* Ba2PdPt3Sb4 [P-4m2]: r2SCAN average net Bader charge per Ba atom 1.31 e, average net Bader charge per Pd atom -0.48 e, average net Bader charge per Pt atom -1.03 e, average net Bader charge per Sb atom 0.24 e
* HfTe [P4/nmm]: r2SCAN+rVV10 average net Bader charge per Hf atom 1.02 e, average net Bader charge per Te atom -1.02 e
* SrC2-II [C2/c]: r2SCAN average net Bader charge per Sr atom 1.59 e, average net Bader charge per C atom -0.80 e
* Sr2NiSi [R3m]: r2SCAN+rVV10 average net Bader charge per Sr atom 0.91 e, average net Bader charge per Ni atom -0.88 e, average net Bader charge per Si atom -0.94 e
* Sr7SiN6 [Pbcn]: r2SCAN average net Bader charge per Sr atom 1.38 e, average net Bader charge per Si atom 3.02 e, average net Bader charge per N atom -2.12 e
* CaCr2O7 [P21]: r2SCAN average net Bader charge per Ca atom 1.67 e, average net Bader charge per Cr atom 2.21 e, average net Bader charge per O atom -0.87 e
* ZrPtAuIn [F-43m]: r2SCAN average net Bader charge per Zr atom 1.79 e, average net Bader charge per Pt atom -1.38 e, average net Bader charge per Au atom -1.01 e, average net Bader charge per In atom 0.61 e
* Zr4Os2N [Fd-3m]: r2SCAN average net Bader charge per Zr atom 1.57 e, average net Bader charge per Os atom -2.19 e, average net Bader charge per N atom -1.88 e
* Rb2KTlBr4 [P2/m]: r2SCAN+rVV10 average net Bader charge per Rb atom 0.83 e, average net Bader charge per K atom 0.84 e, average net Bader charge per Tl atom 0.67 e, average net Bader charge per Br atom -0.79 e
* Y6ZnGa2 [Immm]: r2SCAN average net Bader charge per Y atom 1.10 e, average net Bader charge per Zn atom -2.36 e, average net Bader charge per Ga atom -2.12 e
* CsBe2MoF8 [R-3]: r2SCAN+U average net Bader charge per Cs atom 0.95 e, average net Bader charge per Be atom 1.78 e, average net Bader charge per Mo atom 2.23 e, average net Bader charge per F atom -0.84 e
* C16H11N4O3Re [P-1]: r2SCAN+rVV10 average net Bader charge per Re atom 1.60 e, average net Bader charge per C atom 0.39 e, average net Bader charge per O atom -1.22 e, average net Bader charge per N atom -1.32 e, average net Bader charge per H atom 0.10 e